First-principles data

HSE06 gives Mg on Cu's site next to a vacancy of O in Cu2O (Pn-3m) (remark: Mg_Cu–v_O(+1) has rearranged away from the named sites; shallow levels aren't counted) a highest stable charge state q_max of 1 e.
HSE06 gives B on Si's site next to interstitial H in Si2N2O (Cmc21) (remark: shallow levels aren't counted) a highest stable charge state q_max of 1 e.
HSE06 gives a complex of a Ge substitutional on Ga and a N interstitial in wurtzite gallium nitride (remark: shallow levels aren't counted) a highest stable charge state q_max of 2 e and a most negative thermodynamically stable charge state of 0 e.
HSE06 predicts that B on Al's site next to a vacancy of Al in wurtzite AlN (P63mc) (remark: B_Al–v_Al(+3) can rearrange into a lower defect; the host may rearrange around B_Al–v_Al(+3); B_Al–v_Al can rearrange into a lower defect; shallow levels aren't counted) has a highest stable charge state q_max of 3 e.
HSE06 predicts that a complex of a B substitutional on Si and an O substitutional on C in 4H-silicon carbide (P6_3mc) (remark: shallow levels aren't counted) has a highest stable charge state q_max of 1 e and a most negative thermodynamically stable charge state of 0 e.
HSE06 gives As on Ga's site next to Zn on Ga's site in zinc-blende GaAs (F-43m) (remark: shallow levels aren't counted) a highest stable charge state q_max of 1 e and a most negative thermodynamically stable charge state of -1 e.
HSE06 predicts that a complex of an As substitutional on Si and a P substitutional on Ge in zinc-blende GeSi (atomically ordered alloy) (remark: As_Si–P_Ge(+2) can rearrange into a lower defect; As_Si–P_Ge can rearrange into a lower defect; shallow levels aren't counted) has a highest stable charge state q_max of 2 e.
HSE06 predicts that Ti on Ga's site next to a vacancy of O in β-Ga2O3 (C2/m) (remark: shallow levels aren't counted) has a highest stable charge state q_max of 3 e and a most negative thermodynamically stable charge state of 0 e.
HSE06 gives a C interstitial in diamond (carbon) (remark: shallow levels aren't counted) a highest stable charge state q_max of 1 e and a most negative thermodynamically stable charge state of -2 e.
HSE06 gives a complex of an Y substitutional on Zr and an Y substitutional on Zr in HZO (Pc) (atomically ordered alloy) (remark: the host may rearrange around Y_Zr–Y_Zr(+1); shallow levels aren't counted) a highest stable charge state q_max of 1 e.
HSE06 gives a complex of a W substitutional on In and H in an interstitial position in IGZO (P2/m) (atomically ordered alloy) (remark: W_In–H_i(+4) may not be converged; shallow levels aren't counted) a highest stable charge state q_max of 4 e.
HSE06 gives a complex of a N substitutional on O and an O vacancy in theta-alumina (remark: shallow levels aren't counted) a highest stable charge state q_max of 3 e and a most negative thermodynamically stable charge state of -1 e.
HSE06 predicts that a complex of substitutional In and a Si interstitial in diamond cubic silicon (Fd-3m) (remark: shallow levels aren't counted) has a highest stable charge state q_max of 1 e and a most negative thermodynamically stable charge state of 0 e.
HSE06 gives a complex of an O vacancy and H in an interstitial position in hafnium oxide (Pca2_1) (remark: shallow levels aren't counted) a highest stable charge state q_max of 3 e and a most negative thermodynamically stable charge state of -3 e.
HSE06 predicts that Ga on Sn's site in α-SnO (P4/nmm) (remark: shallow levels aren't counted) has a highest stable charge state q_max of 1 e and a most negative thermodynamically stable charge state of -1 e.
HSE06 predicts that a complex of F in an interstitial position and H in an interstitial position in bixbyite indium oxide (Ia-3) (remark: shallow levels aren't counted) has a highest stable charge state q_max of 1 e and a most negative thermodynamically stable charge state of 0 e.
HSE06 predicts that a complex of a P substitutional on Ge and a Ge vacancy in α-quartz germanium dioxide (P3_121) (remark: the host may rearrange around P_Ge–v_Ge(+1); P_Ge–v_Ge can rearrange into a lower defect; shallow levels aren't counted) has a highest stable charge state q_max of 1 e.